## Ba<sub>2</sub>HfO<sub>4</sub> in I4/mmm
MACE-MPA-0 (machine-learned potential) results
unit-cell volume: 240.3 Å³
number of formula units Z: 2

## C7H7ClO4 in P-1
rVV10 results
unit-cell volume: 381.3 Å³
number of formula units Z: 2

## BaCdO<sub>2</sub> in P3<sub>1</sub>21
r2SCAN meta-GGA results
conventional cell volume (12 atoms): 235.2 Å³

## Fe<sub>6</sub>CoMn<sub>2</sub>Ni<sub>3</sub> in P4mm
PET-OMat-S (machine-learned potential) results
conventional cell volume: 134.1 Å³
number of formula units Z: 1

## Ni2Ge in P63/mmc
PET-MAD-S 1.6 (machine-learned potential) results
unit cell volume (6 atoms): 68.87 Å³

## Zn<sub>2</sub>ScGa<sub>3</sub>O<sub>8</sub> in R-3m
PBEsol+U results
volume of the unit cell (hexagonal axes): 439.0 Å³
number of atoms in the cell: 42

## ScGa<sub>2</sub>AlO<sub>6</sub> in R3
DFT (PBE) results
volume of the conventional unit cell (hexagonal axes, Z = 3): 309.3 Å³

## LiGe in P2/m
r2SCAN meta-GGA results
unit cell volume (Z = 3): 93.42 Å³

## 24R-SiC in R3m
DFT (PBEsol) results
unit cell volume (hexagonal axes): 502.6 Å³
number of formula units Z: 24
volume per atom: 10.47 Å³

## NbSiCSn in P3m1
r2SCAN meta-GGA results
volume of the conventional unit cell: 148.4 Å³
number of atoms in the cell: 8
volume per atom: 18.54 Å³

## C<sub>17</sub>H<sub>10</sub>FN<sub>3</sub>O<sub>2</sub> in P-1
rVV10 results
cell volume V: 638.3 Å³
number of formula units Z: 2
volume per atom: 9.671 Å³

## Ni<sub>3</sub>In<sub>2</sub>Bi in P6/mmm
r2SCAN meta-GGA results
unit cell volume (6 atoms): 105.9 Å³